First-principles data

[PBEsol] tetragonal ZrIn2Ga (No. 139): lowest optical phonon at the zone centre (negative if imaginary) = 88.38 cm⁻¹, resistivity from phonons at 300 K (in the basal plane) = 11.12 μΩ cm, resistivity from phonons at 300 K (along c) = 11.83 μΩ cm, electron-phonon coupling constant λ = 0.205, electrons' mean free path at 300 K = 16.00 nm
[r2SCAN] Ce2N2Cl5 (Cmmm), at 2 GPa: lattice constant a = 8.319 Å, lattice constant b = 13.61 Å, lattice constant c = 4.011 Å, density = 3.552 g/cm³, mean distance to the nearest neighbour = 2.435 Å, shortest distance from Ce to its first shell of neighbours = 2.006 Å
[r2SCAN] Ba2Pt3CuSn4 (P-4m2), +3% uniaxial strain along [001]: mean transverse strain = -1.008 %
[r2SCAN] orthorhombic Sc6Ir5 (No. 71): states at Fermi level with spin-orbit coupling = 0.41 per eV per atom, cohesive energy with spin-orbit coupling = 6.12 eV/atom
[r2SCAN + spin-orbit coupling] orthorhombic MgGeN2 (Pna21), electrons: Seebeck coefficient at 300 K (doping 1e+18 per cm³) = -322 μV/K, Seebeck coefficient at 300 K (doping 1e+19 per cm³) = -142 μV/K, Seebeck coefficient at 300 K (doping 1e+20 per cm³) = -38 μV/K
[r2SCAN with HSE06 band edges] monoclinic IrV3O9 (No. 15), F incorporated on the O sublattice (F_O), frac. coords [0.1, 0.39, 0.91], Wyckoff symbol 8f (remark: further charges may be stable): zero phonon line (electron capture at charge +1) = 0.92 eV, relaxation energy (electron capture at charge +1) = 0.21 eV, mean phonon energy (electron capture at charge +1) = 59 meV, lower bound on the Huang Rhys factor (electron capture at charge +1) = 3.5, classical barrier to nonradiative capture (electron capture at charge +1) = 0.62 eV, emission peak if radiative (electron capture at charge +1) = 0.72 eV
[r2SCAN+rVV10] triclinic Pd2CrO6 (No. 2): rms displacement along one axis at 298 K (Pd) = 0.069 Å, rms displacement along one axis at 298 K (Cr) = 0.096 Å, rms displacement along one axis at 298 K (O) = 0.085 Å
[r2SCAN+U] Mg6NiO8 (Fm-3m): mean phonon frequency (Mg) = 351 cm-1, mean phonon frequency (Ni) = 375 cm-1, mean phonon frequency (O) = 473 cm-1
[MACE-MPA-0 (machine-learned potential)] hexagonal CsLaO2 (No. 194): lowest optical phonon at the zone centre (negative if imaginary) = 31.31 cm⁻¹
[r2SCAN+DMFT at 600 K with a fixed double counting] trigonal FeCoPd3Ge3 (No. 162), double counting: fixed, bands: r2scan, kelvin: 600: magnetic ions' share of the states at the poorer edge of the gap by DMFT, taken as 0 if there is no gap or a wide band sets it = 0.00 %
[r2SCAN+U] Rb2Np3IrO12 (P1): energy above hull = 63 meV/atom, density = 6.61 g/cm³
[r2SCAN] hexagonal Nb4C2SbAs (No. 187): formation energy = -0.62 eV per atom